1. Na2S5 in Pnma, electron transport: r2SCAN + spin-orbit coupling absolute Seebeck coefficient S(T = 900 K) at doping level N = 1e+18 cm⁻³ -770 μV/K, absolute Seebeck coefficient S(T = 900 K) at doping level N = 1e+19 cm⁻³ -572 μV/K, absolute Seebeck coefficient S(T = 900 K) at doping level N = 1e+20 cm⁻³ -374 μV/K, absolute Seebeck coefficient S(T = 900 K) at doping level N = 1e+21 cm⁻³ -176 μV/K
2. HfTi2Pd4As4 in Pm, electron transport: HSE06 + spin-orbit coupling absolute Seebeck coefficient S(T = 900 K) at doping level N = 1e+18 cm⁻³ 10 μV/K, absolute Seebeck coefficient S(T = 900 K) at doping level N = 1e+19 cm⁻³ 10 μV/K, absolute Seebeck coefficient S(T = 900 K) at doping level N = 1e+20 cm⁻³ 4 μV/K, absolute Seebeck coefficient S(T = 900 K) at doping level N = 1e+21 cm⁻³ -30 μV/K
3. marcasite-type FeSe2 in Pnnm, electron transport: r2SCAN + spin-orbit coupling (remark: The undoped crystal's own electrons and holes change the coefficient by 10 μV/K or more up to 10¹⁸ per cm³ at 600 K and up to 10¹⁹ at 900 K, and the second set's often at heavier doping and lower temperature too. Those values hang on the gap, and on giving electrons and holes the same relaxation time. r2SCAN usually makes a gap too narrow) absolute Seebeck coefficient S(T = 900 K) at doping level N = 1e+18 cm⁻³ -129 μV/K, absolute Seebeck coefficient S(T = 900 K) at doping level N = 1e+19 cm⁻³ -472 μV/K, absolute Seebeck coefficient S(T = 900 K) at doping level N = 1e+20 cm⁻³ -445 μV/K, absolute Seebeck coefficient S(T = 900 K) at doping level N = 1e+21 cm⁻³ -257 μV/K
4. C14H26N2O12Zn in P-1, electron transport: r2SCAN + spin-orbit coupling (remark: The electrons are so heavy that they may hop rather than move in bands, which the calculation assumes) absolute Seebeck coefficient S(T = 900 K) at doping level N = 1e+18 cm⁻³ -735 μV/K, absolute Seebeck coefficient S(T = 900 K) at doping level N = 1e+19 cm⁻³ -536 μV/K, absolute Seebeck coefficient S(T = 900 K) at doping level N = 1e+20 cm⁻³ -336 μV/K, absolute Seebeck coefficient S(T = 900 K) at doping level N = 1e+21 cm⁻³ -120 μV/K
5. Rb2Se2 in P-62m, electron transport: HSE06 + spin-orbit coupling absolute Seebeck coefficient S(T = 900 K) at doping level N = 1e+18 cm⁻³ -659 μV/K, absolute Seebeck coefficient S(T = 900 K) at doping level N = 1e+19 cm⁻³ -462 μV/K, absolute Seebeck coefficient S(T = 900 K) at doping level N = 1e+20 cm⁻³ -273 μV/K, absolute Seebeck coefficient S(T = 900 K) at doping level N = 1e+21 cm⁻³ -116 μV/K
6. Ba2SiS4 in P21/m, electron transport: HSE06 + spin-orbit coupling absolute Seebeck coefficient S(T = 900 K) at doping level N = 1e+18 cm⁻³ -706 μV/K, absolute Seebeck coefficient S(T = 900 K) at doping level N = 1e+19 cm⁻³ -508 μV/K, absolute Seebeck coefficient S(T = 900 K) at doping level N = 1e+20 cm⁻³ -312 μV/K, absolute Seebeck coefficient S(T = 900 K) at doping level N = 1e+21 cm⁻³ -131 μV/K
7. UO2(OH)2 in Cmce, holes: r2SCAN + spin-orbit coupling absolute Seebeck coefficient S(T = 900 K) at doping level N = 1e+18 cm⁻³ 790 μV/K, absolute Seebeck coefficient S(T = 900 K) at doping level N = 1e+19 cm⁻³ 591 μV/K, absolute Seebeck coefficient S(T = 900 K) at doping level N = 1e+20 cm⁻³ 395 μV/K, absolute Seebeck coefficient S(T = 900 K) at doping level N = 1e+21 cm⁻³ 211 μV/K
8. La2MgZnS5 in Cmc21, holes: HSE06 + spin-orbit coupling absolute Seebeck coefficient S(T = 900 K) at doping level N = 1e+18 cm⁻³ 688 μV/K, absolute Seebeck coefficient S(T = 900 K) at doping level N = 1e+19 cm⁻³ 490 μV/K, absolute Seebeck coefficient S(T = 900 K) at doping level N = 1e+20 cm⁻³ 298 μV/K, absolute Seebeck coefficient S(T = 900 K) at doping level N = 1e+21 cm⁻³ 128 μV/K